Computed values

ordered MgS0.5Se0.25Te0.25 (space group #121) by r2SCAN+rVV10 -> unit-cell volume (16 atoms) 412.7 Å³, volume per atom 25.80 Å³
SrIn2SbP (space group P63mc) by MACE-MPA-0 (machine-learned potential) -> unit-cell volume 309.7 Å³, number of formula units Z 2, volume per atom 30.97 Å³
TaTi2C (space group #12) by r2SCAN -> unit-cell volume 2333 Å³, number of atoms in the cell 160, volume per atom 14.58 Å³
rock-salt InP (space group #225) by r2SCAN-L -> unit-cell volume (8 atoms) 166.9 Å³